Simulation summary

BaBeO2 [I4/mcm] | r2SCAN+rVV10 | unit-cell volume: 247.2 Å³ | number of formula units Z: 4